Computed values

crystal & symmetry & case & theory & remark & result & lab value \\
\hline
CoPd3Au & Cm & - & DFT-r2SCAN & - & μ0M 0.43 T; spin polarization at the Fermi level -52 % & - \\
K3Np2HfS6 & C2/m & - & r2SCAN+rVV10 & - & mean Bader charge on potassium atoms 0.79 e; mean Bader charge on neptunium atoms 1.80 e; mean Bader charge on hafnium atoms 2.14 e; mean Bader charge on sulfur atoms -1.35 e & - \\
RbAg2TaS4 & Ama2 & - & r2SCAN+rVV10 & - & hole effective mass along the c axis 0.76 m₀; hole effective mass along the b axis 5.0 m₀; hole effective mass along a 9.9 m₀ & - \\
beryllium hexaaluminate & P21/c & - & BLYP & - & E_form -3.2 eV atom⁻¹ & BeAl6O10 (phase not stated): formation enthalpy -5624 kJ/mol (298 K) \\
cubic CsCl(100) with a tetragonal MnPt(001) overlayer & - & - & r2SCAN+rVV10 & - & minimum atom–atom distance between film and substrate 2.62 Å & - \\
Co(NH3)2Cl2 & C2/m & - & r2SCAN+U+rVV10 & - & average phonon frequency of the Co atoms 161 cm-1; average phonon frequency of the N atoms 567 cm-1; average phonon frequency of the H atoms 1703 cm-1; average phonon frequency of the Cl atoms 155 cm-1 & - \\
GeAs2O4 & P21/c & erbium-for-germanium substitution, in the growth that favours it most & r2SCAN with HSE06 band edges & - & defect formation energy at the valence band maximum (q = +1) -0.82 eV; defect formation energy at the valence band maximum (q = 0) 1.36 eV; defect formation energy at the valence band maximum (q = -1) 3.71 eV & - \\
crystalline Ta3TiC4/amorphous ZrO2, interfacial oxygen 4.5 nm⁻² & - & - & r2SCAN with HSE06 band edges & a learned potential made the glass; doubtful & hole injection barrier 4.13 eV & - \\
FeAlF5 & Cmcm & - & r2SCAN+U & - & bulk modulus B0 100 GPa & - \\
LaLuO3 & Pnma & Lu 4d core level, reference: lutetium, in space group 194 & DFT-r2SCAN & - & binding energy shift ΔEB -1.84 eV; initial-state BE shift -3.73 eV; screening contribution to the core-level shift 1.89 eV & - \\
AgCuHgSnTe4 & I-4 & - & Boltzmann equation in r2SCAN & without scattering by electrons & ratio of the largest to the smallest principal lattice thermal conductivity at 300 K calculated with r2SCAN 1.1; lattice thermal conductivity along the least conductive direction at 300 K (r2SCAN) 1.39 W m-1 K-1; isotropic average of the lattice thermal conductivity tensor at 300 K (Boltzmann transport, r2SCAN meta-GGA) 1.48 W m-1 K-1 & - \\
Zr3Pt3GeSi2 & Imm2 & - & DFT-PBEsol & - & bulk modulus B0 165 GPa & - \\
CePrBr5 & P21/m & - & r2SCAN+rVV10 & - & net moment μ_net not counting the praseodymium 4f electrons 2 μB per formula unit; magnetisation without the praseodymium 4f contribution 0.11 T & - \\
YPd5Al2 & I4/mmm & - & DFT (LDA) & - & near-Fermi-level density of states (DOS, window half-width ≈ 0.2 eV) 0.272 states/eV per atom & - \\
Co4InO8 & F-43m & (001) surface plane, 4.1 Å film & DFT-r2SCAN & - & VBM depth below vacuum 5.9 eV & - \\
BaIr2Si2 & P21/c & neutral missing silicon atom, site 4e at 0.44 0.65 0.69, Si-rich & DFT-r2SCAN & - & unrelaxed defect formation energy 4.07 eV; Δμ_tot 0.0 μ_B & - \\
Ba2ScO3F & I4mm & holes & HSE06 + spin-orbit coupling & - & absolute Seebeck coefficient S(T = 600 K) at doping level N = 1e+18 cm⁻³ 729 μV/K; absolute Seebeck coefficient S(T = 600 K) at doping level N = 1e+19 cm⁻³ 530 μV/K; absolute Seebeck coefficient S(T = 600 K) at doping level N = 1e+20 cm⁻³ 334 μV/K; absolute Seebeck coefficient S(T = 600 K) at doping level N = 1e+21 cm⁻³ 154 μV/K & - \\
Mn6Ti5Ge7O30 & P-1 & - & HSE06, on the structure from r2SCAN+U & - & electronic dielectric constant 4.04 & - \\
Cd3BeSe4 & P-43m & hydrogen interstitial & r2SCAN+rVV10 with HSE06 band edges & - & transition level (+/-) above Ev 1.48 eV; transition level (+/-) below Ec 0.64 eV & - \\
La2Rh4Sn3 & Cmce & - & DFT-r2SCAN & - & bandgap calculated with spin–orbit coupling (SOC) 0.00 eV & - \\
barium tungsten oxide & I41/amd & - & DFT-PBEsol & - & lowest Γ-point phonon frequency excluding acoustic modes (imaginary reported as negative) 56.58 cm-1; average ε∞ 3.096; direction-averaged n(0) 1.760; double refraction (ne − no) 0.116 & BaWO4 (tetragonal, I41/a): refractive index 1.84 (at 1064 nm) \\
Mg3PtIn3Ge2 & P-62m & - & DFT-r2SCAN & - & E_form -0.3 eV atom⁻¹ & - \\
SrNiPdGa2 & I-4m2 & - & DFT-r2SCAN & - & number of electrons in occupied 3d states per Ni atom 8.9; DOS-weighted average of E − EF over occupied Ni 3d states -1.65 eV; number of electrons in occupied 4d states per Pd atom 9.3; DOS-weighted average of E − EF over occupied Pd 4d states -3.56 eV; number of electrons in occupied 4s states per Ga atom 1.4; DOS-weighted average of E − EF over occupied Ga 4s states -6.47 eV & - \\
LiBeBO3 & P-1 & - & DFT-HSE06 & - & calculated smallest direct band-gap energy Eg,dir 8.30 eV; bandgap calculated with spin–orbit coupling (SOC) 8.15 eV & - \\